DFT results

Task: estimate the r²SCAN result for Y2BeO4 [Pnma].
Answer: cell volume 363.4 Å³ and number of atoms in the cell 28

Q: What does r2SCAN+rVV10 give for 1T-manganese dioxide?
A: The cell volume is 31.14 Å³, the number of atoms in the cell is 3 and the volume per atom is 10.38 Å³.

Task: estimate the revPBE+D3 result for Rh2VSn [I4/mmm].
Answer: cell volume (8 atoms) 117.1 Å³ and volume per atom 14.64 Å³

Q: What does HSE give for alpha-NaFeO2-type SrHfN2?
A: The cell volume (hexagonal axes, 12 atoms) is 169.5 Å³.

Q: What does r²SCAN give for LuHfFe3Ga [P-3m1]?
A: The cell volume (Z = 2) is 185.2 Å³.

Task: estimate the GGA-PBEsol result for Ta2BeCo3 [R-3m].
Answer: cell volume (hexagonal axes, Z = 3) 213.4 Å³

Task: estimate the GGA-PBEsol result for RaCd30S31 [R-3].
Answer: cell volume (hexagonal axes, 186 atoms) 3733 Å³

Q: What does r2SCAN+rVV10 give for Sr7Tl6I2 [I4/mmm]?
A: The cell volume is 1021 Å³, the number of atoms in the cell is 30 and the volume per atom is 34.04 Å³.